First-principles data

compound; symmetry; method; result
tetragonal MnPt12Sn3; P4/mmm; DFT-r2SCAN; "elastic constant C11 301 GPa; elastic constant C12 182 GPa; elastic constant C13 184 GPa; elastic constant C33 295 GPa; elastic constant C44 80.5 GPa; elastic constant C66 83.1 GPa"
tetragonal Hf2IrIn; P4/mmm; DFT-r2SCAN; "elastic constant C11 262 GPa; elastic constant C12 95.5 GPa; elastic constant C13 82.8 GPa; elastic constant C33 224 GPa; elastic constant C44 68.4 GPa; elastic constant C66 60.5 GPa"
tetragonal PdAuAl4; P4/mmm; DFT-r2SCAN; "elastic constant C11 177 GPa; elastic constant C12 79.8 GPa; elastic constant C13 97.2 GPa; elastic constant C33 161 GPa; elastic constant C44 49.3 GPa; elastic constant C66 32.2 GPa"
monoclinic La6As5; C2/m; r²SCAN+rVV10; elastic constant C46 15.8 GPa
orthorhombic Ba3As4; Fdd2; r²SCAN+rVV10; "elastic constant C44 19.4 GPa; elastic constant C55 16.5 GPa; elastic constant C66 24.5 GPa"
triclinic C6H14Cl3N2NaO8; P-1; r²SCAN+rVV10; "elastic constant C45 0.0 GPa; elastic constant C46 -0.7 GPa; elastic constant C56 -0.5 GPa"
CaRuIrAs2; I-4m2; DFT-r2SCAN; "elastic constant C11 207 GPa; elastic constant C12 93.8 GPa; elastic constant C13 55.4 GPa; elastic constant C33 73.4 GPa; elastic constant C44 3.6 GPa; elastic constant C66 98.2 GPa"
MnNb2O6; C2/m; r²SCAN+U; "elastic constant C11 189 GPa; elastic constant C12 85.4 GPa; elastic constant C13 82.2 GPa; elastic constant C22 261 GPa; elastic constant C23 65.5 GPa; elastic constant C33 149 GPa"
Zr4Rh2N; Fd-3m; DFT-r2SCAN; "elastic constant C11 283 GPa; elastic constant C12 122 GPa; elastic constant C44 57.9 GPa"
monoclinic C10H12BrNO3; P21; r²SCAN+rVV10; "elastic constant C44 4.9 GPa; elastic constant C55 12.7 GPa; elastic constant C66 4.2 GPa; elastic constant C15 7.5 GPa; elastic constant C25 -1.0 GPa; elastic constant C35 8.0 GPa"
tetragonal SrCa4Pd5; P4/mmm; DFT-r2SCAN; "elastic constant C11 86.1 GPa; elastic constant C12 41.5 GPa; elastic constant C13 46.7 GPa; elastic constant C33 83.2 GPa; elastic constant C44 24.4 GPa; elastic constant C66 26.2 GPa"
monoclinic Co2Si(P2O7)2; C2/c; r²SCAN+U; "elastic constant C11 158 GPa; elastic constant C12 46.0 GPa; elastic constant C13 52.2 GPa; elastic constant C22 111 GPa; elastic constant C23 39.0 GPa; elastic constant C33 142 GPa"
TaCr3Pt12; P4/mmm; DFT-r2SCAN; "elastic constant C11 346 GPa; elastic constant C12 194 GPa; elastic constant C13 197 GPa; elastic constant C33 342 GPa; elastic constant C44 113 GPa; elastic constant C66 118 GPa"
orthorhombic BaIn; Cmcm; DFT-r2SCAN; "elastic constant C11 50.8 GPa; elastic constant C12 10.0 GPa; elastic constant C13 10.2 GPa; elastic constant C22 42.7 GPa; elastic constant C23 19.6 GPa; elastic constant C33 42.7 GPa"
orthorhombic Rh3CuAl4; Pmmm; DFT-r2SCAN; "elastic constant C11 308 GPa; elastic constant C12 143 GPa; elastic constant C13 143 GPa; elastic constant C22 336 GPa; elastic constant C23 93.0 GPa; elastic constant C33 325 GPa"
monoclinic Sc2HfTiP4; P2/m; DFT-r2SCAN; elastic constant C46 29.4 GPa